Computed values

We ran r²SCAN on CrFe4Ta (space group P-3m1) and found that its magnitude of the Cr quadrupole coupling constant is 3.82 MHz and its highest-frequency Cr NQR line is 1.91 MHz.
We ran r²SCAN on Ga6Ni5 (space group Immm) and found that its absorption cross section per unit volume of a small sphere in water from 400 to 700 nm is 21 μm²/μm³ and its absorption cross section per unit volume of a small sphere in water from 700 to 1350 nm is 7.1 μm²/μm³.
We ran r2SCAN with HSE06 band edges on N_{O} in silver monofluorophosphate (Ag2PO3F) (space group C2/c) (8f site at (0.18, 0.34, 0.32), most favorable growth conditions for the defect) (remark: further charges may be stable) and found that its E_f(q = 0, EF = E_VBM) is 3.80 eV and its E_f(q = -1, EF = E_VBM) is 5.34 eV.
We ran r2SCAN+rVV10 on monoclinic HfSe3(001) on a tetragonal PbTiO3(100) substrate and found that its work of separation is 0.42 J/m², its shortest interfacial contact distance is 3.01 Å and its interface dipole (ID) is -0.55 eV.